Computed values

monoclinic Na3MnCr2Se6 (space group C2/m, #12) was studied in r2SCAN, where its electronic density of states at the Fermi level N(EF) equals 0.28 per eV per atom.

Within r2SCAN+U, trigonal TiSnNbO6 (space group P-31c, #163) is found to have an electronic density of states at the Fermi level N(EF) of 0.20 per eV per atom.

Within r2SCAN, cubic ScNi4Ir (space group F-43m, #216) is found to have an electronic density of states at the Fermi level N(EF) of 1.13 per eV per atom.

Within r2SCAN, tetragonal LaYCuAg (space group P4mm, #99) is found to have an electronic density of states at the Fermi level N(EF) of 0.72 per eV per atom.

Within r2SCAN, tetragonal Y2AgZn3Ga4 (space group P-4m2, #115) is found to have an electronic density of states at the Fermi level N(EF) of 0.32 per eV per atom.

Within r2SCAN, tetragonal ScMg2 (space group I4/mmm, #139) is found to have an electronic density of states at the Fermi level N(EF) of 0.72 per eV per atom.

Within r2SCAN, Li2Pr2Ge3 (space group Cmcm) is found to have an electronic density of states at the Fermi level N(EF) of 0.16 per eV per atom.

Within r2SCAN, hexagonal Gd5Si3C (space group P63/mcm, #193) is found to have an electronic density of states at the Fermi level N(EF) of 0.61 per eV per atom.

Within r2SCAN, tetragonal La4ScAg5 (space group P4/mmm, #123) is found to have an electronic density of states at the Fermi level N(EF) of 0.85 per eV per atom.

Within r2SCAN, hexagonal CaAuAl (space group P-62m, #189) is found to have an electronic density of states at the Fermi level N(EF) of 0.53 per eV per atom.

triclinic Ba2Sn8Sb (space group P-1, #2) was studied in r2SCAN, where its electronic density of states at the Fermi level N(EF) equals 0.42 per eV per atom.

cubic Fe3Pt (space group Fm-3m, #225) was studied in r2SCAN, where its electronic density of states at the Fermi level N(EF) equals 0.58 per eV per atom.